First-principles data

PBE+D4 predicts that a substitutional Si impurity in a sheet of C (substituted fraction x = 1/32) (remark: doubtful) has an electron affinity (EA) of 4.35 eV.
DFT-HSE06 gives a (110) film of CaTe (about 9 Å thick) an electron affinity (EA) of 2.43 eV.
HSE06@PBE gives Zn2PI(11-20) in #160 (4.0 Å thick layer) a surface electron affinity (EA) of 2.94 eV.
PBE+D4 predicts that BaSrF2Cl2(110) in #74 (6.5 Å thick layer) has a surface electron affinity (EA) of 1.49 eV.
PBE+D3(BJ) gives a 2D slab of ScSbSeTe2 in #8 (1 ML) a surface electron affinity (EA) of 4.54 eV.
DFT (LDA) gives InGa2Al2As5(010) in #44 (8.1 Å thick layer) a surface electron affinity (EA) of 4.35 eV.
r²SCAN+D3(BJ) predicts that a 2D slab of Mo2SSe3 in #31 (2 ML) (remark: doubtful) has a surface electron affinity (EA) of 4.50 eV.
DFT-HSE06 gives Al5InAs6(010) in #8 (6.1 Å thick layer) a surface electron affinity (EA) of 4.88 eV.
DFT-r2SCAN gives Sn2SeTe(11-20) in #166 (4.3 Å thick layer) a surface electron affinity (EA) of 3.64 eV.
DFT-PBEsol predicts that MgSiN2(11-20) in #166 (7.1 Å thick layer) has a surface electron affinity (EA) of 2.84 eV.
HSE06@PBE predicts that a 2D slab of InGaSe2 (remark: doubtful) has an electron affinity (EA) of 3.38 eV.
DFT-PBEsol gives In2AlSb2As(100) in #44 (8.8 Å thick layer) a surface electron affinity (EA) of 3.94 eV.
HSE03 predicts that a 2D slab of AsSbSe2Te (bilayer, 180° twist, Se on top of Te) (remark: doubtful: the k-points may have missed a band edge, or a crossing of bands) has an electron affinity (EA) of 4.60 eV.
DFT-PBE gives the (11-20) surface of wurtzite InN in P63mc (9.0 Å film) a surface electron affinity (EA) of 4.95 eV. In the lab, InN (P63mc) shows a surface electron affinity of 5.8 eV (approximate value).
DFT-PBE predicts that the (010) surface of M'-YTaO4 in P2/c (16.6 Å film) has a surface electron affinity (EA) of 3.48 eV.
DFT-PBEsol gives CdHgS2(11-20) in #156 (4.2 Å thick layer) a surface electron affinity (EA) of 4.02 eV.
HSE06@PBE gives the (110) surface of rutile GeO2 in P42/mnm (6.3 Å film) a surface electron affinity (EA) of 6.02 eV.
PBE+D3 gives beta-AgMgSb(100) in #129 (4.5 Å thick layer) a surface electron affinity (EA) of 3.62 eV.
MS2 predicts that the (110) surface of zinc-blende AlAs in F-43m (10.0 Å film) has a surface electron affinity (EA) of 4.59 eV. As measured, AlAs (F-43m) has a surface electron affinity of 3.5 eV (approximate value).
DFT-PBE gives Sc2InN3(10-10) in #164 (14.0 Å thick layer) a surface electron affinity (EA) of 3.04 eV.
DFT-PBEsol gives a sheet of In2TeSe (remark: doubtful) an electron affinity (EA) of 4.21 eV.
PBE+D3(BJ) gives a 2D slab of skippenite (Bi2Se2Te) (3 ML) a surface electron affinity (EA) of 4.80 eV.
HSE06@PBE predicts that AlGa2As3(010) in #36 (6.9 Å thick layer) has a surface electron affinity (EA) of 3.43 eV.
PBE+D3(BJ) predicts that GaAlO3(100) in #31 (7.7 Å thick layer) (remark: doubtful: the cells may differ in a second way, such as a distortion that only some of them made, so their differences needn't come from the stated change) has a surface electron affinity (EA) of 4.13 eV.